{"formula": "ZrF2", "sg": "R3m", "xc": "LDA", "conventional cell volume (hexagonal axes) [Å³]": 115.4, "number of formula units Z": 3}
{"formula": "BiAs", "sg": "R3m", "xc": "PET-OMAD-S (machine-learned potential)", "conventional cell volume (hexagonal axes, 6 atoms) [Å³]": 164.5}
{"formula": "D03 Fe3Ge", "xc": "r²SCAN", "remark": "doubtful", "conventional cell volume [Å³]": 190.5, "number of atoms in the cell": 16, "volume per atom [Å³]": 11.91}
{"formula": "CuNiSb2", "sg": "P-3m1", "xc": "SevenNet-0 (machine-learned potential)", "conventional cell volume [Å³]": 74.76, "number of atoms in the cell": 4, "volume per atom [Å³]": 18.69}
{"formula": "Sc2Ag2AlGa", "sg": "Amm2", "xc": "r²SCAN", "conventional cell volume [Å³]": 222.8, "number of atoms in the cell": 12, "volume per atom [Å³]": 18.57}
{"formula": "CaCo2Ni3", "sg": "P6/mmm", "xc": "r²SCAN", "conventional cell volume (Z = 1) [Å³]": 82.80}
{"formula": "BeCdSeTe", "sg": "R3m", "xc": "PBEsol", "conventional cell volume (hexagonal axes) [Å³]": 244.0, "number of formula units Z": 3}
{"formula": "TiNbAl2", "sg": "Pmmm", "xc": "PET-OMat-S (machine-learned potential)", "conventional cell volume (Z = 1) [Å³]": 66.18}
{"formula": "CsRbAl2BrCl5", "sg": "Imm2", "xc": "PBE+D3", "conventional cell volume [Å³]": 603.6, "number of formula units Z": 2}
{"formula": "SrAg2As2O7", "sg": "P1", "xc": "r²SCAN", "conventional cell volume [Å³]": 171.8, "number of atoms in the cell": 12}
{"formula": "MnGa2Cl4", "sg": "Pbam", "xc": "r²SCAN+U+rVV10", "conventional cell volume (14 atoms) [Å³]": 356.2}
{"formula": "Cs2TlInCl4", "sg": "P2/m", "xc": "HSE06", "conventional cell volume (Z = 1) [Å³]": 309.4}
{"formula": "ordered SrBiI0.5Cl0.5", "sg": "P2_1/m", "xc": "rev-vdW-DF2", "conventional cell volume (12 atoms) [Å³]": 392.0}
{"formula": "ordered PbGe0.5Si0.5", "sg": "R3m", "xc": "PBE", "conventional cell volume (hexagonal axes) [Å³]": 350.3, "number of atoms in the cell": 12, "volume per atom [Å³]": 29.19}
{"formula": "MnFeNi", "sg": "I4mm", "xc": "SevenNet-l3i5 (machine-learned potential)", "conventional cell volume (Z = 2) [Å³]": 65.01}
{"formula": "AlS", "sg": "P63/mmc", "xc": "r²SCAN+rVV10", "conventional cell volume [Å³]": 174.9, "number of atoms in the cell": 8, "volume per atom [Å³]": 21.86}